Computed values

trigonal Mn4TiW (P-3m1) | HSE03 | calculated bandgap 0.00 eV